DFT results

At the LDA level, rhombohedral GeMgS3 (R-3) shows an orientationally averaged effective hole mass (harmonic average) of 0.653 mₑ. At the EV93 level, rhombohedral C2MgNa2O6 (R-3m) shows an orientationally averaged effective hole mass (harmonic average) of 1.852 mₑ. According to GGA-PBEsol, orthorhombic ordered AlP0.25As0.25Sb0.5 (Amm2) has an orientationally averaged effective hole mass (harmonic average) of 0.213 mₑ, a GH of 34.57 GPa, a modulus of elasticity (Hill average) of 87.96 GPa, a maximum zone-centre vibrational frequency of the computational cell of 373.3 cm^-1, an isotropic Poisson ratio (VRH) of 0.272 and a Vickers hardness HV from an empirical formula of 5.219 GPa. According to HSE06+D3(BJ), orthorhombic CFI3 (Pnma) (under 6 GPa) (remark: doubtful) has an orientationally averaged effective hole mass (harmonic average) of 0.729 mₑ. At the r²SCAN level, rhombohedral Bi2CaO6Zr (R3) (remark: doubtful) shows an orientationally averaged effective hole mass (harmonic average) of 3.254 mₑ. According to SG4, trigonal Li3O4P (P-3m1) (remark: doubtful) has an orientationally averaged effective hole mass (harmonic average) of 3.253 mₑ. At the r²SCAN+rVV10 level, triclinic ordered YGaI0.5Cl3.5 (P1) (remark: doubtful) shows an orientationally averaged effective hole mass (harmonic average) of 1.473 mₑ. According to revTPSS, orthorhombic K2PdSe2 (Cmc21) (remark: doubtful) has an orientationally averaged effective hole mass (harmonic average) of 1.532 mₑ. At the GGA-PBEsol level, Cs2PdF3Cl (Amm2) (remark: doubtful) shows an orientationally averaged effective hole mass (harmonic average) of 2.934 mₑ. According to r²SCAN, KTlInNbTe4 (I222) (remark: doubtful) has an orientationally averaged effective hole mass (harmonic average) of 0.486 mₑ. According to r²SCAN, hexagonal F2HK (P63/mmc) (remark: doubtful) has an orientationally averaged effective hole mass (harmonic average) of 5.646 mₑ. At the HSE level, tetragonal Br5ClCs2Zr (I4mm) (remark: doubtful) shows an orientationally averaged effective hole mass (harmonic average) of 1.459 mₑ. According to GGA-PBEsol, orthorhombic O12Sn3SrTi4 (Amm2) (remark: doubtful) has an orientationally averaged effective hole mass (harmonic average) of 0.749 mₑ. According to LDA, trigonal AsB3P2 (P3m1) has an orientationally averaged effective hole mass (harmonic average) of 0.269 mₑ. According to r²SCAN, orthorhombic AuLaO3 (Ama2) has an orientationally averaged effective hole mass (harmonic average) of 1.683 mₑ. At the r²SCAN level, HgCd2STe2 (C2) shows an orientationally averaged effective hole mass (harmonic average) of 0.446 mₑ, a GH of 17.78 GPa, a modulus of elasticity (Hill average) of 46.18 GPa, an isotropic Poisson ratio (VRH) of 0.299 and a polycrystalline longitudinal sound velocity of 2.990 km/s. According to r²SCAN, monoclinic GaO3Sb (Cm) has an orientationally averaged effective hole mass (harmonic average) of 1.421 mₑ. According to r²SCAN+D3(BJ), C14H8S2 (P21/c) (at 8 GPa) has an orientationally averaged effective hole mass (harmonic average) of 1.216 mₑ. According to GGA-PBEsol, Ba2SrZnS4 (Cmmm) (remark: doubtful) has an orientationally averaged effective hole mass (harmonic average) of 0.488 mₑ. According to HSE06+D3, C18H16Cl2N4Pd (P-1) (at 1.5 GPa) (remark: doubtful) has an orientationally averaged effective hole mass (harmonic average) of 2.076 mₑ. According to r²SCAN+D3(BJ), Sr2Ca2Mg2Sb2AsP (Cm) has an orientationally averaged effective hole mass (harmonic average) of 0.343 mₑ and a Sr2Ca2Mg2AsP3–Sr2Ca2Mg2Sb3As mixing energy (Cm endmembers as reference) of 20.24 meV per atom. At the rVV10 level, rhombohedral Cl6Li2Ti (R-3) shows an orientationally averaged effective hole mass (harmonic average) of 1.116 mₑ, a GH of 11.47 GPa, a modulus of elasticity (Hill average) of 29.09 GPa, a second-order elastic constant C11 of 52.19 GPa and a second-order elastic constant C12 of 16.79 GPa. At the r²SCAN level, rhombohedral ClNa (R3m) (in the unit cell of AgCl) shows an orientationally averaged effective hole mass (harmonic average) of 2.067 mₑ. At the GGA-PBEsol level, triclinic C12H12Cl4N2Ni (P-1) (in the unit cell of C12H12Cl4N2Pd) (remark: doubtful) shows an orientationally averaged effective hole mass (harmonic average) of 4.009 mₑ. At the HSE level, trigonal CaO6SeTi (P312) (remark: doubtful) shows an orientationally averaged effective hole mass (harmonic average) of 5.246 mₑ. According to r²SCAN, rhombohedral ordered CoAsTe0.75Se0.25 (R3) has an orientationally averaged effective hole mass (harmonic average) of 0.330 mₑ. At the mBEEF level, tetragonal Ca2O2Se2Zr (I4/mmm) shows an orientationally averaged effective hole mass (harmonic average) of 0.503 mₑ. At the AM05 level, SrTiO3 (Amm2) (remark: doubtful) shows an orientationally averaged effective hole mass (harmonic average) of 1.125 mₑ. According to r²SCAN, monoclinic AgAlGeS2Se2 (C2) (remark: doubtful) has an orientationally averaged effective hole mass (harmonic average) of 1.185 mₑ. According to GGA-PBEsol, monoclinic BrCl4Fr2Na3 (Cm) (remark: doubtful) has an orientationally averaged effective hole mass (harmonic average) of 1.819 mₑ. At the GGA-PBEsol level, rhombohedral ordered Ge0.1Si0.9 (R3m) shows an orientationally averaged effective hole mass (harmonic average) of 0.205 mₑ. According to GGA-PBEsol, RbTlSc2S4 (P-6m2) has an orientationally averaged effective hole mass (harmonic average) of 0.654 mₑ.